monoclinic MoTaCrO$_6$ (space group C2/c)
functional: r²SCAN+U
Curie transition temperature: 45 K
mean-field estimate of the ordering temperature: 100 K
asymptotic Curie temperature: 81 K
total magnon bandwidth W$_{mag}$: 43 meV
spin wave stiffness D: 8.4 meV Å²
exchange stiffness A: 0.17 pJ/m

cubic Pt$_3$Zr$_3$Sb$_4$ (space group I$\bar{4}$3d)
functional: r²SCAN+rVV10
calculated VBM–CBM gap: 0.93 eV

tetragonal Hg$_4$Ra (space group I4/mmm)
functional: r2SCAN
free-carrier plasma frequency: 4.09 eV
r.m.s. Fermi speed: 6.61 ×10⁵ m/s
product of electrical resistivity ρ and carrier mean free path λ: 20.8 ×10⁻¹⁶ Ω m²
min. plasma freq.: 3.78 eV
largest principal plasma frequency: 4.23 eV
product of resistivity and electron mean free path along the most favourable axis: 19.4 ×10⁻¹⁶ Ω m²

cubic Zn$_3$Ni$_2$Ge(111) slab (space group Fd$\bar{3}$m), terminated by half a plane of Ge over 3 Zn
functional: r2SCAN
specific surface energy: 1.47 J m⁻²

monoclinic ThNa$_4$Se$_4$ (space group C2/m)
functional: r²SCAN+rVV10
average Bader volume of Na: 10.4 Å^3
average Bader volume of Th: 22.2 Å^3
average Bader volume of Se: 44.5 Å^3

orthorhombic K$_2$SbF$_5$ (potassium pentafluoroantimonate) (space group Cmcm)
functional: r2SCAN
energy above the convex hull: 0.0 meV per atom
E$_{coh}$ per atom: 3.91 eV per atom
calculated density: 3.62 g cm⁻³
formation energy with SOC: -2.822 eV per atom

amorphous niobium-oxygen (28.6 at.% Nb and 71.4 at.% O), Ge at the Nb position, site average
functional: HSE06
remark: this method failed its lab check; a learned potential made the glass; the carrier often lies away from the defect
double acceptor level (2-/-) above E$_v$: 3.95 eV
double acceptor level (2-/-) below E$_c$: 0.37 eV
triple acceptor level (3-/2-) above E$_v$: 3.80 eV
triple acceptor level (3-/2-) below E$_c$: 0.51 eV

monoclinic Hf$_2$CsCl$_9$ (space group P2/c)
functional: r²SCAN+rVV10
number of electrons in occupied 5p states per Cs atom: 6.0
DOS-weighted average of E − E$_{VBM}$ over occupied Cs 5p states: -5.74 eV
number of electrons in occupied 5d states per Hf atom: 2.4
number of electrons in occupied 3p states per Cl atom: 5.4
DOS-weighted average of E − E$_{VBM}$ over occupied Cl 3p states: -1.40 eV